Calculated properties

formula	space group	theory	net moment [μB/formula unit]
Cs7Zn12InSe16	Cm	HSE06	0.00
NiCu3O6	Cmmm	vdW-DF	2.17